[r²SCAN] CrCoGe (space group P6_3/mmc, hexagonal): distance between the nearest cobalt and germanium atoms = 2.36 angstrom, dNN(Cr–Cr) = 2.58 angstrom
[r²SCAN] body-centered cubic strontium (remark: metallic, and in good metals electrons carry most of the heat): ratio of bulk modulus to shear modulus = 2.65, compressional wave velocity = 2.63 km/s, shear-wave speed cs = 1.31 km/s, average sound velocity = 1.47 km/s, Debye temperature = 115 K, κ_min = 0.20 W/m-K; vs measured: Sr (Fm-3m): transverse speed of sound 1.52 km/s; Sr (phase not stated): Debye temperature 147 K (limit as T approaches 0 K); Sr (α (Cu type, fcc), Fm-3m): longitudinal speed of sound 2780 m/s, or 2.78 km/s